At the r2SCAN with HSE06 band edges level, a Eu atom occupying a Cd lattice site in Ag2 Cd1 O4 in I4_1/a (in equilibrium with the competing phases the host would decompose into) (remark: further charges may be stable) shows a defect formation energy of the +1 charge state for EF at the valence band edge of -1.94 eV.

According to r2SCAN with HSE06 band edges, H in an interstitial position in Nb2 Ni1 Ru1 Sn2 in I-42d (under the most favorable growth conditions for the defect) has a defect formation energy of the +1 charge state for EF at the valence band edge of 0.48 eV and a defect formation energy of the 0 charge state for EF at the valence band edge of 1.04 eV.

At the r2SCAN with HSE06 band edges level, interstitial H in LiNbO3-type MgTiO3 in R3c (in the growth that favours it most) shows a defect formation energy of the +1 charge state for EF at the valence band edge of -2.16 eV, a defect formation energy of the 0 charge state for EF at the valence band edge of 2.05 eV and a defect formation energy of the -1 charge state for EF at the valence band edge of 6.69 eV.

According to r2SCAN+rVV10 with HSE06 band edges, Ba on Rb's site in Cs2RbGe2Br7 in C2/m (in equilibrium with the phases into which the crystal would decompose) has a defect formation energy of the +1 charge state for EF at the valence band edge of 0.51 eV and a defect formation energy of the 0 charge state for EF at the valence band edge of 2.27 eV.